Simulation summary

| formula | symmetry | functional | Ce(III) 5d level depth below EC (est.) [eV] |
|---|---|---|---|
| cubic strontium difluoride | - | PBEsol ΔSCF estimate | 0.87 |
| triclinic Li3SrAlO4 | P1 | PBEsol, at the ground state's structure | 1.35 |